Calculated properties

compound  symmetry  functional  result  observed
C4H4CdCl2N6  #15  r2SCAN+rVV10 shifted to the HSE06 gap  principal index of refraction at λ = 589 nm with vibration direction 23° from c 1.70; refractive index n along [010] at λ = 589 nm 1.78; refractive index n at 39° from [100] (λ = 589 nm) 1.79  -
KP2S6Sb  #4  r2SCAN shifted to the HSE06 gap  refractive index n along [010] at λ = 589 nm 2.43; refractive index n at 31° from [100] (λ = 589 nm) 2.49; principal index of refraction at λ = 589 nm with vibration direction 33° from c 2.64  -
Cu3Se3TaTe  #160  r2SCAN shifted to the HSE06 gap  RI at 589 nm (polarization ⊥ c) 2.96; index of refraction along c at a wavelength of 589 nm 3.05  -
Ba2PuS6Th  #14  r2SCAN+rVV10 shifted to the HSE06 gap  refractive index n at 21° from [100] (λ = 589 nm) 2.63; principal index of refraction at λ = 589 nm with vibration direction 56° from c 2.71; refractive index n along [010] at λ = 589 nm 2.77  -
Cl8K3Pb2  #2  r2SCAN+rVV10 shifted to the HSE06 gap  principal index of refraction at λ = 589 nm with vibration direction 34° from c 1.76; RI at 589 nm (vibration direction 39° from b) 1.79; RI at 589 nm (vibration direction 53° from b) 1.85  -
Cs3NaNp3S8  #166  r2SCAN+rVV10 shifted to the HSE06 gap  RI at 589 nm (polarization ⊥ c) 2.45; index of refraction along c at a wavelength of 589 nm 2.19  -
Ca4NiO6  #167  r2SCAN+U shifted to the HSE06 gap  RI at 589 nm (polarization ⊥ c) 2.35; index of refraction along c at a wavelength of 589 nm 2.39  -
CrF4  C2/c  r2SCAN+U+rVV10 shifted to the HSE06 gap  index of refraction along c at a wavelength of 589 nm 1.63; refractive index n along [010] at λ = 589 nm 1.80; n(589 nm) for E ⊥ bc 1.83  -
Br6CsK2Tl  #146  r2SCAN+rVV10 shifted to the HSE06 gap  RI at 589 nm (polarization ⊥ c) 1.86; index of refraction along c at a wavelength of 589 nm 1.87  -
CsMnTe2  #12  r2SCAN+rVV10 shifted to the HSE06 gap  refractive index n at 12° from [100] (λ = 589 nm) 2.18; refractive index n along [010] at λ = 589 nm 2.66; principal index of refraction at λ = 589 nm with vibration direction 31° from c 2.70  -
BeCu2SiTe4  #121  r2SCAN+rVV10 shifted to the HSE06 gap  RI at 589 nm (polarization ⊥ c) 3.10; index of refraction along c at a wavelength of 589 nm 3.54  -
Br4CsRe  #61  r2SCAN+rVV10 shifted to the HSE06 gap  n (E ∥ a, λ = 589 nm) 2.17; refractive index n along [010] at λ = 589 nm 2.19; index of refraction along c at a wavelength of 589 nm 2.19  -
CsK2NpO5  Immm  r2SCAN shifted to the HSE06 gap  n (E ∥ a, λ = 589 nm) 1.91; refractive index n along [010] at λ = 589 nm 1.91; index of refraction along c at a wavelength of 589 nm 1.92  -
C15H12F2O2  #2  r2SCAN+rVV10 shifted to the HSE06 gap  refractive index n at 23° from [100] (λ = 589 nm) 1.64; RI at 589 nm (vibration direction 21° from b) 1.82; principal index of refraction at λ = 589 nm with vibration direction 25° from c 1.91  -
CaHPO4·2H2O  #9  r2SCAN+rVV10 shifted to the HSE06 gap  n (λ = 589 nm, E nearly ⊥ bc) 1.57; principal index of refraction at λ = 589 nm with vibration direction 7° from c 1.57; refractive index n along [010] at λ = 589 nm 1.58  refractive index 1.546 (brushite, at 589 nm, single listed index)
Cs3Np2OCl10  I4/mmm  r2SCAN+rVV10 shifted to the HSE06 gap  RI at 589 nm (polarization ⊥ c) 1.86; index of refraction along c at a wavelength of 589 nm 1.63  -
BiO8Rb3V2  #164  r2SCAN shifted to the HSE06 gap+SOC  RI at 589 nm (polarization ⊥ c) 2.03; index of refraction along c at a wavelength of 589 nm 2.04  -
MgFe3Cr2V(PO4)6  P1  r2SCAN+U shifted to the HSE06 gap  principal index of refraction at λ = 589 nm with vibration direction 48° from c 1.54; refractive index n at 24° from [100] (λ = 589 nm) 1.76; RI at 589 nm (vibration direction 42° from b) 1.79  -
ScRhO3  P21/c  r2SCAN shifted to the HSE06 gap  refractive index n along [010] at λ = 589 nm 2.70; refractive index n at 21° from [100] (λ = 589 nm) 2.75; principal index of refraction at λ = 589 nm with vibration direction 64° from c 2.79  -
Bi2LaRb3S6  #12  r2SCAN+rVV10 shifted to the HSE06 gap  index of refraction at 589 nm for light polarized perpendicular to the ab-plane 2.53; n (E ∥ a, λ = 589 nm) 2.79; refractive index n along [010] at λ = 589 nm 2.79  -
BiCl8CsZn2  #148  r2SCAN shifted to the HSE06 gap+SOC  RI at 589 nm (polarization ⊥ c) 1.96; index of refraction along c at a wavelength of 589 nm 1.98  -
Co12O35Sr18  #1  r2SCAN+U shifted to the HSE06 gap  principal index of refraction at λ = 589 nm with vibration direction 30° from c 2.16; RI at 589 nm (vibration direction 60° from b) 2.21; n (E ∥ a, λ = 589 nm) 2.31  -
Cl5CsMgTl2  #71  r2SCAN+rVV10 shifted to the HSE06 gap  n (E ∥ a, λ = 589 nm) 1.88; refractive index n along [010] at λ = 589 nm 1.86; index of refraction along c at a wavelength of 589 nm 1.92  -
C15H10MnO7  #15  r2SCAN+rVV10 shifted to the HSE06 gap  index of refraction at 589 nm for light polarized perpendicular to the ab-plane 1.55; refractive index n along [010] at λ = 589 nm 1.96; n (E ∥ a, λ = 589 nm) 2.24  -
B3KO7Se  #14  r2SCAN shifted to the HSE06 gap  principal index of refraction at λ = 589 nm with vibration direction 10° from c 1.54; refractive index n at 17° from [100] (λ = 589 nm) 1.56; refractive index n along [010] at λ = 589 nm 1.63  -
CLi2O7PTl  #11  r2SCAN shifted to the HSE06 gap  refractive index n along [010] at λ = 589 nm 1.69; n (λ = 589 nm, E nearly ⊥ bc) 1.73; principal index of refraction at λ = 589 nm with vibration direction 5° from c 1.80  -
NaNpO2(OH)2  P212121  r2SCAN shifted to the HSE06 gap  n (E ∥ a, λ = 589 nm) 1.96; refractive index n along [010] at λ = 589 nm 1.74; index of refraction along c at a wavelength of 589 nm 1.76  -
AcHgIO6  #149  r2SCAN shifted to the HSE06 gap  RI at 589 nm (polarization ⊥ c) 1.99; index of refraction along c at a wavelength of 589 nm 1.92  -
AuP10  #2  r2SCAN+rVV10 shifted to the HSE06 gap  refractive index n at 14° from [100] (λ = 589 nm) 3.33; RI at 589 nm (vibration direction 27° from b) 3.82; principal index of refraction at λ = 589 nm with vibration direction 41° from c 4.27  -
Tl2MnBr5  Cm  r2SCAN+U+rVV10 shifted to the HSE06 gap  refractive index n along [010] at λ = 589 nm 1.54; index of refraction along c at a wavelength of 589 nm 1.68; n(589 nm) for E ⊥ bc 1.88  -
C16H10F4O2S2  #15  r2SCAN+rVV10 shifted to the HSE06 gap  principal index of refraction at λ = 589 nm with vibration direction 25° from c 1.65; refractive index n along [010] at λ = 589 nm 1.86; refractive index n at 46° from [100] (λ = 589 nm) 2.29  -
O4STe  #46  r2SCAN shifted to the HSE06 gap  n (E ∥ a, λ = 589 nm) 2.17; refractive index n along [010] at λ = 589 nm 2.10; index of refraction along c at a wavelength of 589 nm 1.92  -